Computed values

tetragonal Ba2IrO4 (space group P4/mmm); DFT (r2SCAN); net magnetization: 0.0 μB/atom
orthorhombic MgFe6Ge6 (space group Immm); DFT (r2SCAN); net magnetization: 0.0 μB/atom
orthorhombic Ba2VO4 (space group Fmmm); DFT (r2SCAN); net magnetization: 0.1 μB/atom
Zr2Co12P7 (space group P-6); DFT (r2SCAN); net magnetization: 0.4 μB/atom
monoclinic Y2HfN3 (space group C2/m); DFT (r2SCAN); net magnetization: 0.0 μB/atom
orthorhombic ScPaS3 (space group Cmcm); DFT (r2SCAN); net magnetization: 0.0 μB/atom
TlPbCuAs2S5 (space group P-1); r²SCAN+rVV10; net magnetization: 0.0 μB/atom
epsilon carbide (Fe3C); DFT (LDA); net magnetization: 1.3 μB/atom [experimental value: Fe3C (cementite, Pnma): saturation moment per atom 1.2 μB (291 K, average per Fe atom at 18 C)]
tetragonal MnZn2Ga (space group I4/mmm); DFT (r2SCAN); net magnetization: 0.0 μB/atom
MnRhTiSe4 (space group Cm); DFT (r2SCAN); net magnetization: 0.6 μB/atom
tetragonal KLiPt3Zn2Ga3 (space group P4/nmm); r²SCAN+rVV10; net magnetization: 0.0 μB/atom
cubic CoPSe (space group P213); DFT (r2SCAN); net magnetization: 0.0 μB/atom
PbNb2O6 (space group P-31c); DFT (r2SCAN); net magnetization: 0.0 μB/atom
CaZr3N4 (space group Pm-3m); DFT (r2SCAN); net magnetization: 0.0 μB/atom
KAg3Se2 (space group C2/m); r²SCAN+rVV10; net magnetization: 0.0 μB/atom
monoclinic Li2MnScCrO5 (space group Cc); DFT (r2SCAN); net magnetization: 0.3 μB/atom
tetragonal Mo2Fe (space group I4/mcm); DFT (r2SCAN); net magnetization: 0.0 μB/atom
cubic BiNi2O4 (space group Fd-3m); DFT (r2SCAN) (remark: the magnetic order is undecided); net magnetization: 0.4 μB/atom
trigonal HfCrAs2 (space group P-3m1); DFT (r2SCAN); net magnetization: 0.0 μB/atom
monoclinic Ta3WSe8 (space group Cm); r²SCAN+rVV10; net magnetization: 0.1 μB/atom
tetragonal HfVZn2 (space group P-4m2); DFT (r2SCAN); net magnetization: 0.2 μB/atom
orthorhombic Er5Ni3Al3Ge4 (space group Pmmn); DFT (r2SCAN) (remark: 4f moments left out); net magnetization: 0.0 μB/atom
Rb3BiPu2Se6 (space group C2/m); r²SCAN+rVV10; net magnetization: 0.0 μB/atom
tetragonal Mn5B3 (space group I4/mcm); DFT (r2SCAN); net magnetization: 1.1 μB/atom
tetragonal RhPd4In5 (space group P4/mmm); DFT (r2SCAN); net magnetization: 0.0 μB/atom
NaIn (space group Fd-3m); DFT (r2SCAN); net magnetization: 0.0 μB/atom
tetragonal ReAlGe (space group P4/nmm); DFT (r2SCAN); net magnetization: 0.0 μB/atom
trigonal Ca2SF2 (space group P-3m1); DFT (r2SCAN); net magnetization: 0.0 μB/atom
orthorhombic Fe5Pt6Ge (space group Immm); DFT (r2SCAN); net magnetization: 1.5 μB/atom
Ba2MnS3F2 (space group Pnma); DFT (r2SCAN); net magnetization: 0.4 μB/atom
orthorhombic SrV3O7 (space group Pmmn); r²SCANh; net magnetization: 0.0 μB/atom
orthorhombic MnTeO3 (space group Pnma); r²SCAN+U; net magnetization: 0.0 μB/atom